Calculated properties

| formula | space group | theory | computed DD-RSH-CAM minimum direct gap minus fundamental gap [eV] |
|---|---|---|---|
| orthorhombic CaAg2GeS4 | No. 23 | DD-RSH-CAM with spin-orbit coupling | 0.45 |
| scheelite-type sodium perrhenate | - | DD-RSH-CAM with spin-orbit coupling | 0.00 |
| 2H-lead diiodide | No. 164 | DD-RSH-CAM with spin-orbit coupling | 0.00 |
| orthorhombic potassium plumbate | No. 36 | DD-RSH-CAM with spin-orbit coupling | 0.00 |
| orthorhombic potassium dichloroiodate(I) | No. 61 | DD-RSH-CAM with spin-orbit coupling | 0.08 |
| orthorhombic LiCaSb | No. 62 | DD-RSH-CAM with spin-orbit coupling | 0.00 |
| tetragonal ordered CdGe0.5Si0.5As2 | No. 82 | DD-RSH-CAM with spin-orbit coupling | 0.00 |
| TlCl | Pm-3m | DD-RSH-CAM with spin-orbit coupling | 0.26 |
| orthorhombic TlInBr2 | No. 59 | DD-RSH-CAM with spin-orbit coupling | 0.00 |
| anti-Ruddlesden-Popper Sr4P2O | I4/mmm | DD-RSH-CAM with spin-orbit coupling | 0.04 |
| tetragonal K2TlCl3 | No. 123 | DD-RSH-CAM with spin-orbit coupling | 0.63 |
| KCdGeAs2 | P-1 | DD-RSH-CAM with spin-orbit coupling | 0.13 |